orthorhombic In3AsS2 in Immm, #71
functional: r2SCAN
bulk modulus: 67 GPa

bilayer SbS2
functional: r2SCAN+rVV10
remark: this method failed a lab check: work of separation
work of separation: 0.321 J/m²

orthorhombic LiPrSn2 intermetallic in Cmcm, #63
functional: r2SCAN
interband ε2 (3 eV): 17
interband ε2 (5 eV): 8.1

cubic Ba2ZnWO6 (barium zinc tungsten oxide) in Fm-3m, #225
functional: r2SCAN with independent particles and HSE06's gap
Abbe number: 28.7
spread of the onset of absorption between polarisations: 0.00 eV
electronic permittivity by independent particles: 4.52
limiting solar efficiency of a film 500 nm thick: 0.0 %
absorption coefficient at 589 nm: 0.00 per μm

rhombohedral Ti2Mo2C3 (titanium molybdenum carbide) in R-3m, #166
functional: optB88-vdW
remark: doubtful: it includes the strain energy of another functional's geometry
formation energy: -0.40 eV per atom

cubic CaAg5 intermetallic in F-43m, #216
functional: r2SCAN
colour CIELAB (L*): 89
colour CIELAB (a*): -1
colour CIELAB (b*): 7
colour CIELAB (C*): 7

Ca4Pd3Bi8 in P-4m2
functional: r2SCAN+rVV10
formation energy: -0.58 eV per atom

monolayer WSSe (Se side down)/Ru(11-20) interface
functional: r2SCAN+rVV10
unrelaxed work of separation: 1.44 J/m²
spacing: 2.31 Å
work function of the contact: 4.43 eV
change of vacuum level on adding the sheet: 0.570 eV